First-principles data

Task: estimate the r²SCAN+U result for SrBiMnFeO6 (space group No. 146) (remark: without scattering by spins).
Answer: κL along a at 300 K (BTE, r2SCAN+U) 2.78 W/mK, b-axis lattice thermal conductivity κl at T = 300 K from Boltzmann transport theory at the r²SCAN+U level 2.78 W/mK, phonon thermal conductivity in the c direction at 300 K from the BTE with r2SCAN+U force constants 2.92 W/mK, maximum directional κL at 300 K from the r2SCAN+U phonon Boltzmann transport equation 2.92 W/mK and directionally averaged isotopically pure lattice thermal conductivity κ_lat at 300 K from the Boltzmann transport equation with r²SCAN+U 2.83 W/mK